DFT results

Compound & Space group & Functional & Result \\
\hline
cubic F6 Si1 Tl2 & Fm-3m, #225 & r2SCAN & unit cell volume 601.9 Å³; number of formula units Z 4 \\
monoclinic Cu4 W1 & C2/m, #12 & PBEsol & unit-cell volume 125.5 Å³; number of atoms in the cell 10 \\